Computed values

Cs₂Cd₇Te₈ (No. 1) by r2SCAN+rVV10 -> magnetic moment 0.00 μB/formula unit